DFT results

crystal & space group & case & method & result \\
\hline
Ta2LaBa3O9 & P-3m1, trigonal & - & r2SCAN & formation energy relative to the convex hull 44 meV/atom; E_coh 6.70 eV atom⁻¹; total density of states (TDOS) at E_F 0.26 per eV per atom; γ_bare 9.2 mJ/(mol K²); ρ 7.53 g/cc; E_form (SOC) -3.268 eV atom⁻¹ \\
Ru4InSn6 & I-42m & - & r2SCAN & formation energy relative to the convex hull 66 meV/atom; E_coh 4.39 eV atom⁻¹; total density of states (TDOS) at E_F 0.56 per eV per atom; γ_bare 14.4 mJ/(mol K²); ρ 8.91 g/cc; E_form (SOC) -0.096 eV atom⁻¹ \\
AlAuAg & I4mm, tetragonal & - & r2SCAN & formation energy relative to the convex hull 78 meV/atom; E_coh 3.49 eV atom⁻¹; total density of states (TDOS) at E_F 0.23 per eV per atom; γ_bare 1.65 mJ/(mol K²); ρ 11.2 g/cc; E_form (SOC) -0.212 eV atom⁻¹ \\
MnSi4 & I4/mmm, tetragonal & - & PBEsol+DMFT & electronic heat capacity coefficient 15.050 mJ/(mol K²) \\
RbVO(PO4) & P212121 & - & r²SCAN+U & vibrational entropy at 50 K 20.0 J/(mol K); vibrational entropy at 100 K 56.0 J/(mol K); vibrational entropy at 200 K 118.4 J/(mol K); vibrational entropy at 298 K 168.0 J/(mol K); vibrational entropy at 600 K 278.4 J/(mol K); vibrational entropy at 1000 K 372.8 J/(mol K) \\
SrAg2RuF8 & P2/m & - & r2SCAN & vibrational entropy at 50 K 48 J/(mol K); vibrational entropy at 100 K 127 J/(mol K); vibrational entropy at 200 K 262 J/(mol K); vibrational entropy at 298 K 360 J/(mol K); vibrational entropy at 600 K 554 J/(mol K); vibrational entropy at 1000 K 703 J/(mol K) \\
InTi2YC & P4/mmm, tetragonal & - & PBEsol+DMFT & electronic heat capacity coefficient 13.385 mJ/(mol K²) \\
scottyite (Cu2BaSi2O7) & - & - & r2SCAN & C_V at 50 K 40 J/(mol K); C_V at 100 K 94 J/(mol K); C_V at 200 K 166 J/(mol K); C_V at 298 K 209 J/(mol K); C_V at 600 K 266 J/(mol K); C_V at 1000 K 287 J/(mol K) \\
AuSb2:Ni,Sn (2 Ni_Au per 8 Au sites, 3 Sn_Sb per 16 Sb sites) & - & - & r2SCAN & volume change on formation from the elements -7.51 %; formation enthalpy -0.115 eV/atom; energy above the convex hull of competing phases 0.0049 eV/atom \\
CuPtPd6 & P4/mmm, tetragonal & - & r2SCAN & formation energy relative to the convex hull 17 meV/atom; E_coh 4.31 eV atom⁻¹; total density of states (TDOS) at E_F 1.22 per eV per atom; γ_bare 22.96 mJ/(mol K²); ρ 12.76 g/cc; E_form (SOC) -0.038 eV atom⁻¹ \\
Y2ZrNbN4 & P2/m & - & r2SCAN & formation energy relative to the convex hull 59 meV/atom; E_coh 6.70 eV atom⁻¹; total density of states (TDOS) at E_F 0.33 per eV per atom; γ_bare 6.32 mJ/(mol K²); ρ 6.83 g/cc \\
Ni2PtCo3 & I41/amd, tetragonal & biaxial ε_∥ = +1.2%, (001) plane & PBEsol+DMFT & electronic heat capacity coefficient 142.62 mJ/(mol K²) \\
ScPd2Pt5 & I4/mmm & - & r2SCAN & formation energy relative to the convex hull 0.0 meV/atom; E_coh 5.66 eV atom⁻¹; total density of states (TDOS) at E_F 1.01 per eV per atom; γ_bare 19.04 mJ/(mol K²); ρ 16.57 g/cc; E_form (SOC) -0.563 eV atom⁻¹ \\
Na9Li3Fe6P8O32 & R3 & - & a learned potential, harmonic, at constant volume, without any electrons' part, on a structure that the potential relaxed and DFT didn't & constant-volume heat capacity C_V at 298 K (MLIP, harmonic approximation) 1015 J/(mol K) \\
Hf3LaAs4 & P63/mmc, hexagonal & - & PET-MAD, harmonic, at constant volume, on a structure that the potential relaxed and DFT didn't & constant-volume heat capacity C_V at 298 K (MLIP, harmonic approximation) 191.2 J/(mol K) \\
SnRuMg2 & P63/mmc, hexagonal & - & PBEsol+DMFT & electronic heat capacity coefficient 6.168 mJ/(mol K²) \\